| crystal | space group | method | result |
|---|---|---|---|
| MgZnO2 | P3m1 | r2SCAN + SOC | valence spin splitting 0.00 meV; conduction spin splitting 0.00 meV |
| RbNa₂B₆O₁₀Cl | P2₁2₁2₁, orthorhombic | r2SCAN + SOC | valence spin splitting 0.00 meV; conduction spin splitting 0.00 meV |
| Na₄MoO₅ | I4, tetragonal | r2SCAN + SOC | valence spin splitting 0.00 meV; conduction spin splitting 47 meV |
| SrMgB₂O₅ | P2₁/c, monoclinic | r2SCAN + SOC | valence spin splitting 0.00 meV; valence spin splitting coefficient α 0.00 eV Å; conduction spin splitting 0.00 meV; conduction spin splitting coefficient α 0.00 eV Å |
| SrAs₂S₄ | Cc, monoclinic | r2SCAN + SOC | valence spin splitting 2 meV; conduction spin splitting 33 meV |
| PdSCl₄ | C2/c, monoclinic | r2SCAN + SOC | valence spin splitting 0.00 meV; valence spin splitting coefficient α 0.00 eV Å; conduction spin splitting 0.00 meV; conduction spin splitting coefficient α 0.00 eV Å |
| Mg₂In₂Se₄S | P3̄m1, trigonal | r2SCAN + SOC | valence spin splitting 0.00 meV; valence spin splitting coefficient α 0.00 eV Å; conduction spin splitting 0.00 meV; conduction spin splitting coefficient α 0.00 eV Å |
| K₂SnF₆ | P3̄m1, trigonal | r2SCAN + SOC | valence spin splitting 0.00 meV; valence spin splitting coefficient α 0.00 eV Å; conduction spin splitting 0.00 meV; conduction spin splitting coefficient α 0.00 eV Å |
| NaSc(HPO4)2 | Cc | r2SCAN + SOC | valence spin splitting 0.00 meV; conduction spin splitting 0.00 meV |
| BiGaCl₄ | C2/c, monoclinic | r2SCAN + SOC | valence spin splitting 0.00 meV; valence spin splitting coefficient α 0.00 eV Å; conduction spin splitting 0.00 meV; conduction spin splitting coefficient α 0.00 eV Å |
| ReTcS₄ | P1̄, triclinic | r2SCAN + SOC | valence spin splitting 0.00 meV; valence spin splitting coefficient α 0.00 eV Å; conduction spin splitting 0.00 meV; conduction spin splitting coefficient α 0.00 eV Å |
| BaMgO₂ | P4/nmm, tetragonal | r2SCAN + SOC | valence spin splitting 0.00 meV; valence spin splitting coefficient α 0.00 eV Å; conduction spin splitting 0.00 meV; conduction spin splitting coefficient α 0.00 eV Å |
| La2Cu2O2SeS | P4mm | r2SCAN + SOC | valence spin splitting 0.00 meV; conduction spin splitting 0.00 meV |
| LiThPdIn | F4̄3m, cubic | r2SCAN + SOC | valence spin splitting 0.00 meV; valence spin splitting coefficient α 0.22 eV Å; conduction spin splitting 0.00 meV |
| orthorhombic CaSnO₃ | - | r2SCAN + SOC | valence spin splitting 0.00 meV; valence spin splitting coefficient α 0.00 eV Å; conduction spin splitting 0.00 meV; conduction spin splitting coefficient α 0.00 eV Å |
| SrAu₂(SO₄)₄ | Fddd, orthorhombic | r2SCAN + SOC | valence spin splitting 0.00 meV; valence spin splitting coefficient α 0.00 eV Å; conduction spin splitting 0.00 meV; conduction spin splitting coefficient α 0.00 eV Å |
| C8H10N8O2 | P21/c | r2SCAN + SOC | valence spin splitting 0.00 meV; valence spin splitting coefficient α 0.00 eV Å; conduction spin splitting 0.00 meV; conduction spin splitting coefficient α 0.00 eV Å |
| KYSnBr₆ | P3̄1c, trigonal | r2SCAN + SOC | valence spin splitting 0.00 meV; valence spin splitting coefficient α 0.00 eV Å; conduction spin splitting 0.00 meV; conduction spin splitting coefficient α 0.00 eV Å |
| CaSi2B2O8 | Pnma | r2SCAN + SOC | valence spin splitting 0.00 meV; valence spin splitting coefficient α 0.00 eV Å; conduction spin splitting 0.00 meV; conduction spin splitting coefficient α 0.00 eV Å |
| KLi₂AcBi₂ | P3̄m1, trigonal | r2SCAN + SOC | valence spin splitting 0.00 meV; valence spin splitting coefficient α 0.00 eV Å; conduction spin splitting 0.00 meV; conduction spin splitting coefficient α 0.00 eV Å |
| TiHTeI | R3m | r2SCAN + SOC | valence spin splitting 180 meV; conduction spin splitting 40 meV |
| MgGeBr₄ | R3̄m, rhombohedral | r2SCAN + SOC | valence spin splitting 0.00 meV; valence spin splitting coefficient α 0.00 eV Å; conduction spin splitting 0.00 meV; conduction spin splitting coefficient α 0.00 eV Å |
| Ga5P3Se3 | Pmm2 | r2SCAN + SOC | valence spin splitting 2 meV; conduction spin splitting 0.00 meV; conduction spin splitting coefficient α 0.14 eV Å |
| RaTi(PO₄)₂ | C2/m, monoclinic | r2SCAN + SOC | valence spin splitting 0.00 meV; valence spin splitting coefficient α 0.00 eV Å; conduction spin splitting 0.00 meV; conduction spin splitting coefficient α 0.00 eV Å |